Calculated properties

Task: estimate the r2SCAN result for Sr2Bi2O2Se3 (C2/m).
Answer: rms displacement along one axis at 0 K (Sr) 0.044 Å, rms displacement along one axis at 0 K (Bi) 0.035 Å, rms displacement along one axis at 0 K (O) 0.059 Å and rms displacement along one axis at 0 K (Se) 0.048 Å

Task: estimate the r²SCAN+U result for CaMg₆O₈V (P4/mmm).
Answer: rms displacement along one axis at 0 K (Ca) 0.039 Å, rms displacement along one axis at 0 K (Mg) 0.049 Å, rms displacement along one axis at 0 K (V) 0.037 Å and rms displacement along one axis at 0 K (O) 0.053 Å

Task: estimate the r2SCAN result for ordered In₁.₅Ga₀.₅O₃ (R-3).
Answer: rms displacement along one axis at 0 K (In) 0.032 Å, rms displacement along one axis at 0 K (Ga) 0.036 Å and rms displacement along one axis at 0 K (O) 0.053 Å

Q: What does r2SCAN give for CrKSe₂ (R-3m)?
A: The rms displacement along one axis at 0 K (K) is 0.061 Å, the rms displacement along one axis at 0 K (Cr) is 0.043 Å and the rms displacement along one axis at 0 K (Se) is 0.041 Å.

Q: What does r2SCAN give for NbFeSb (F-43m)?
A: The rms displacement along one axis at 0 K (Nb) is 0.033 Å, the rms displacement along one axis at 0 K (Fe) is 0.036 Å and the rms displacement along one axis at 0 K (Sb) is 0.031 Å.

Task: estimate the r2SCAN result for silver selenate (Fddd).
Answer: rms displacement along one axis at 0 K (Ag) 0.052 Å, rms displacement along one axis at 0 K (Se) 0.043 Å and rms displacement along one axis at 0 K (O) 0.074 Å

Task: estimate the r2SCAN result for GeLiSm (P-62m).
Answer: rms displacement along one axis at 0 K (Li) 0.087 Å, rms displacement along one axis at 0 K (Sm) 0.036 Å and rms displacement along one axis at 0 K (Ge) 0.043 Å

Task: estimate the r2SCAN result for BiMg₂O₆Y (R3).
Answer: rms displacement along one axis at 0 K (Y) 0.036 Å, rms displacement along one axis at 0 K (Bi) 0.026 Å, rms displacement along one axis at 0 K (Mg) 0.050 Å and rms displacement along one axis at 0 K (O) 0.055 Å

Q: What does r2SCAN give for zirconium germanate (I4₁/amd)?
A: The rms displacement along one axis at 0 K (Zr) is 0.031 Å, the rms displacement along one axis at 0 K (Ge) is 0.033 Å and the rms displacement along one axis at 0 K (O) is 0.056 Å.

Task: estimate the r2SCAN result for L12 Pd₃Ti (Pm-3m).
Answer: rms displacement along one axis at 0 K (Ti) 0.046 Å and rms displacement along one axis at 0 K (Pd) 0.035 Å

Q: What does r2SCAN give for AlGeO₅Y (Pbam)?
A: The rms displacement along one axis at 0 K (Y) is 0.033 Å, the rms displacement along one axis at 0 K (Al) is 0.041 Å, the rms displacement along one axis at 0 K (Ge) is 0.032 Å and the rms displacement along one axis at 0 K (O) is 0.051 Å.

Q: What does r2SCAN give for Gd4Ga2O9 (P21/c)?
A: The rms displacement along one axis at 0 K (Gd) is 0.032 Å, the rms displacement along one axis at 0 K (Ga) is 0.036 Å and the rms displacement along one axis at 0 K (O) is 0.058 Å.